r2SCAN run on Ni2Cu3Zn2 (space group P-1) finished: Ni 3d partial density of states at the Fermi level per eV per Ni atom = 0.80, Cu 3d partial density of states at the Fermi level per eV per Cu atom = 0.11, Zn 3d partial density of states at the Fermi level per eV per Zn atom = 0.010
r2SCAN run on MgRhSn3 (space group C2/m) finished: Rh 4d partial density of states at the Fermi level per eV per Rh atom = 0.25, Sn 5s partial density of states at the Fermi level per eV per Sn atom = 0.046, Sn 5p partial density of states at the Fermi level per eV per Sn atom = 0.33
r2SCAN run on TiCu4Zn3 (space group P4/mmm) finished: Ti 3d partial density of states at the Fermi level per eV per Ti atom = 1.64, Cu 3d partial density of states at the Fermi level per eV per Cu atom = 0.10, Zn 3d partial density of states at the Fermi level per eV per Zn atom = 0.008
r2SCAN run on TaCo2Ru (space group P4/mmm) finished: Ta 5d partial density of states at the Fermi level per eV per Ta atom = 0.25, Co 3d partial density of states at the Fermi level per eV per Co atom = 0.50, Ru 4d partial density of states at the Fermi level per eV per Ru atom = 0.70
r2SCAN run on La3CoGe (space group P21/m) finished: La 5d partial density of states at the Fermi level per eV per La atom = 0.94, La 4f partial density of states at the Fermi level per eV per La atom = 0.087, Co 3d partial density of states at the Fermi level per eV per Co atom = 0.59, Ge 4s partial density of states at the Fermi level per eV per Ge atom = 0.024, Ge 4p partial density of states at the Fermi level per eV per Ge atom = 0.23
r²SCAN+rVV10 run on TaPdTe5 (space group Cmcm) finished: Pd 4d partial density of states at the Fermi level per eV per Pd atom = 0.16, Ta 5d partial density of states at the Fermi level per eV per Ta atom = 0.20, Te 5s partial density of states at the Fermi level per eV per Te atom = 0.012, Te 5p partial density of states at the Fermi level per eV per Te atom = 0.24
r²SCAN+rVV10 run on YSc5Sb6 (space group C2/m) finished: Y 4d partial density of states at the Fermi level per eV per Y atom = 0.18, Sc 3d partial density of states at the Fermi level per eV per Sc atom = 0.19, Sb 5s partial density of states at the Fermi level per eV per Sb atom = 0.001, Sb 5p partial density of states at the Fermi level per eV per Sb atom = 0.082
r2SCAN run on MoCr2Ge (space group P42/mmc) finished: Mo 4d partial density of states at the Fermi level per eV per Mo atom = 0.76, Cr 3d partial density of states at the Fermi level per eV per Cr atom = 0.65, Ge 4s partial density of states at the Fermi level per eV per Ge atom = 0.023, Ge 4p partial density of states at the Fermi level per eV per Ge atom = 0.15
r2SCAN run on TiPd12Cu3 (space group P4/mmm) finished: Ti 3d partial density of states at the Fermi level per eV per Ti atom = 0.80, Pd 4d partial density of states at the Fermi level per eV per Pd atom = 1.02, Cu 3d partial density of states at the Fermi level per eV per Cu atom = 0.21
r2SCAN run on Hf3Ga3Al (space group Cmcm) finished: Hf 5d partial density of states at the Fermi level per eV per Hf atom = 0.79, Ga 4s partial density of states at the Fermi level per eV per Ga atom = 0.009, Ga 4p partial density of states at the Fermi level per eV per Ga atom = 0.16, Al 3p partial density of states at the Fermi level per eV per Al atom = 0.11
r2SCAN run on Ce5Si4 (space group P41212) finished: Ce 5d partial density of states at the Fermi level per eV per Ce atom = 0.94, Ce 4f partial density of states at the Fermi level per eV per Ce atom = 1.15, Si 3p partial density of states at the Fermi level per eV per Si atom = 0.18
r2SCAN run on NiIrP (space group F-43m) finished: Ni 3d partial density of states at the Fermi level per eV per Ni atom = 0.62, Ir 5d partial density of states at the Fermi level per eV per Ir atom = 0.48, P 3p partial density of states at the Fermi level per eV per P atom = 0.23
r2SCAN run on Sr2Pd2Ga (space group C2/c) finished: Sr 4d partial density of states at the Fermi level per eV per Sr atom = 0.18, Pd 4d partial density of states at the Fermi level per eV per Pd atom = 0.080, Ga 4s partial density of states at the Fermi level per eV per Ga atom = 0.028, Ga 4p partial density of states at the Fermi level per eV per Ga atom = 0.34
r2SCAN run on Ca6AgIn5 (space group P2/m) finished: Ca 3d partial density of states at the Fermi level per eV per Ca atom = 0.39, Ag 4d partial density of states at the Fermi level per eV per Ag atom = 0.037, In 5s partial density of states at the Fermi level per eV per In atom = 0.048, In 5p partial density of states at the Fermi level per eV per In atom = 0.60
r²SCAN+rVV10 run on BaYNiTe3 (space group C2/m) finished: Ba 5d partial density of states at the Fermi level per eV per Ba atom = 0.041, Y 4d partial density of states at the Fermi level per eV per Y atom = 0.13, Ni 3d partial density of states at the Fermi level per eV per Ni atom = 1.02, Te 5s partial density of states at the Fermi level per eV per Te atom = 0.003, Te 5p partial density of states at the Fermi level per eV per Te atom = 0.11
r2SCAN run on LiPtF6 (space group R-3) finished: Pt 5d partial density of states at the Fermi level per eV per Pt atom = 1.92, F 2p partial density of states at the Fermi level per eV per F atom = 0.39
r2SCAN run on CaPd2Au (space group P4/mmm) finished: Ca 3d partial density of states at the Fermi level per eV per Ca atom = 0.25, Pd 4d partial density of states at the Fermi level per eV per Pd atom = 0.12, Au 5d partial density of states at the Fermi level per eV per Au atom = 0.039
r2SCAN run on copper dialuminide (space group Pnma) finished: Cu 3d partial density of states at the Fermi level per eV per Cu atom = 0.068, Al 3p partial density of states at the Fermi level per eV per Al atom = 0.23
r2SCAN run on CuAg8Ga2 (space group C2/m) finished: Cu 3d partial density of states at the Fermi level per eV per Cu atom = 0.080, Ag 4d partial density of states at the Fermi level per eV per Ag atom = 0.048, Ga 4s partial density of states at the Fermi level per eV per Ga atom = 0.10, Ga 4p partial density of states at the Fermi level per eV per Ga atom = 0.50
r²SCAN+rVV10 run on CuAuSn2Se4 (space group Fmm2) finished: Cu 3d partial density of states at the Fermi level per eV per Cu atom = 0.79, Au 5d partial density of states at the Fermi level per eV per Au atom = 0.18, Sn 5s partial density of states at the Fermi level per eV per Sn atom = 0.13, Sn 5p partial density of states at the Fermi level per eV per Sn atom = 0.19, Se 4p partial density of states at the Fermi level per eV per Se atom = 0.48
r2SCAN run on VNi2Ru (space group P4/mmm) finished: V 3d partial density of states at the Fermi level per eV per V atom = 0.35, Ni 3d partial density of states at the Fermi level per eV per Ni atom = 0.46, Ru 4d partial density of states at the Fermi level per eV per Ru atom = 0.44
r2SCAN run on ScMg4Rh5 (space group P4/mmm) finished: Sc 3d partial density of states at the Fermi level per eV per Sc atom = 0.29, Rh 4d partial density of states at the Fermi level per eV per Rh atom = 0.50
r2SCAN run on Sr2Ag (space group C2/m) finished: Sr 4d partial density of states at the Fermi level per eV per Sr atom = 0.81, Ag 4d partial density of states at the Fermi level per eV per Ag atom = 0.026
r2SCAN run on ScPdGa3 (space group Pm-3m) finished: Sc 3d partial density of states at the Fermi level per eV per Sc atom = 0.77, Pd 4d partial density of states at the Fermi level per eV per Pd atom = 0.31, Ga 4s partial density of states at the Fermi level per eV per Ga atom = 0.046, Ga 4p partial density of states at the Fermi level per eV per Ga atom = 0.25
r²SCAN+rVV10 run on LaAg2Bi2 (space group Cmcm) finished: La 5d partial density of states at the Fermi level per eV per La atom = 0.30, La 4f partial density of states at the Fermi level per eV per La atom = 0.072, Ag 4d partial density of states at the Fermi level per eV per Ag atom = 0.029, Bi 6s partial density of states at the Fermi level per eV per Bi atom = 0.023, Bi 6p partial density of states at the Fermi level per eV per Bi atom = 0.27
r2SCAN run on La3NiRh2InSn2 (space group Amm2) finished: Sn 5s partial density of states at the Fermi level per eV per Sn atom = 0.029, Sn 5p partial density of states at the Fermi level per eV per Sn atom = 0.52
r2SCAN run on La4AlSi3 (space group Pmm2) finished: La 5d partial density of states at the Fermi level per eV per La atom = 0.71, La 4f partial density of states at the Fermi level per eV per La atom = 0.072, Al 3p partial density of states at the Fermi level per eV per Al atom = 0.35, Si 3p partial density of states at the Fermi level per eV per Si atom = 0.17
r2SCAN run on HfSnSb (space group P4/nmm) finished: Hf 5d partial density of states at the Fermi level per eV per Hf atom = 0.57, Sn 5s partial density of states at the Fermi level per eV per Sn atom = 0.030, Sn 5p partial density of states at the Fermi level per eV per Sn atom = 0.20, Sb 5s partial density of states at the Fermi level per eV per Sb atom = 0.017, Sb 5p partial density of states at the Fermi level per eV per Sb atom = 0.30
r2SCAN run on TiCu2Si2 (space group I4/mmm) finished: Ti 3d partial density of states at the Fermi level per eV per Ti atom = 0.79, Cu 3d partial density of states at the Fermi level per eV per Cu atom = 0.038, Si 3p partial density of states at the Fermi level per eV per Si atom = 0.080
r²SCAN+rVV10 run on Y3Bi2Se (space group P-3m1) finished: Y 4d partial density of states at the Fermi level per eV per Y atom = 0.45, Bi 6s partial density of states at the Fermi level per eV per Bi atom = 0.004, Bi 6p partial density of states at the Fermi level per eV per Bi atom = 0.093, Se 4p partial density of states at the Fermi level per eV per Se atom = 0.046
r²SCAN+rVV10 run on La3AgN (space group Cmcm) finished: La 5d partial density of states at the Fermi level per eV per La atom = 1.06, La 4f partial density of states at the Fermi level per eV per La atom = 0.092, Ag 4d partial density of states at the Fermi level per eV per Ag atom = 0.057, N 2p partial density of states at the Fermi level per eV per N atom = 0.11
r2SCAN run on SrMg2In9 (space group P4/mmm) finished: Sr 4d partial density of states at the Fermi level per eV per Sr atom = 0.51, In 5s partial density of states at the Fermi level per eV per In atom = 0.11, In 5p partial density of states at the Fermi level per eV per In atom = 0.35